Task: estimate the HSE06 result for Ti2SiGe (Pm).
Answer: volume of the conventional unit cell 60.56 Å³ and number of formula units Z 1

Q: What does r²SCAN give for TaTi2NbAl4 (#139)?
A: The volume of the unit cell is 785.0 Å³ and the number of atoms in the cell is 48.

Q: What does rev-vdW-DF2 give for SnTiMoTe6 (#8)?
A: The volume of the unit cell (Z = 2) is 492.9 Å³ and the volume per atom is 27.38 Å³.

Task: estimate the r2SCAN0 result for SrY3Si8CN13 (#143).
Answer: unit cell volume (Z = 1) 300.6 Å³

Q: What does vdW-DF-C09 give for Sc3CuO (Pm-3m)?
A: The unit-cell volume (5 atoms) is 78.68 Å³ and the volume per atom is 15.74 Å³.

Q: What does r²SCAN give for Y4Ta2Al3C3 (#15)?
A: The cell volume V is 889.4 Å³, the number of formula units Z is 4 and the volume per atom is 18.53 Å³.

Task: estimate the r²SCAN result for PbB2ZrS6 (#148).
Answer: unit-cell volume (hexagonal axes, Z = 3) 666.0 Å³

Q: What does r2SCAN+D3(BJ) give for Hf2MoPt (#225)?
A: The volume of the unit cell is 280.9 Å³ and the number of formula units Z is 4.

Task: estimate the PET-OMAD-S (machine-learned potential) result for GaAu2Sb (#166) (remark: doubtful: it relaxed to a cell whose proportions differ from the given one's by over 8%).
Answer: cell volume (hexagonal axes, 12 atoms) 240.2 Å³

Q: What does GAM give for Mg5Se4Te (#160)?
A: The conventional cell volume (hexagonal axes, 30 atoms) is 870.7 Å³ and the volume per atom is 29.02 Å³.

Task: estimate the GFN1-xTB (tight binding) result for GaAl3P2As2 (Amm2).
Answer: unit cell volume 348.8 Å³ and number of atoms in the cell 16

Task: estimate the MS-B86bl result for RhAsTe (#198).
Answer: cell volume 234.8 Å³ and number of atoms in the cell 12

Q: What does r2SCAN+rVV10 give for orthorhombic BiSbSe3 (#62)?
A: The conventional cell volume (20 atoms) is 565.6 Å³ and the volume per atom is 28.28 Å³.

Q: What does LDA give for TaNb2Au (#65)?
A: The volume of the conventional unit cell (8 atoms) is 135.2 Å³.

Task: estimate the r2SCAN+D3(BJ)-ATM result for C54 titanium digermanide.
Answer: unit cell volume (24 atoms) 374.6 Å³ and volume per atom 15.61 Å³

Q: What does r2SCAN+rVV10 give for K3AuSe2 (#167)?
A: The volume of the conventional unit cell (hexagonal axes) is 1223 Å³ and the number of formula units Z is 6.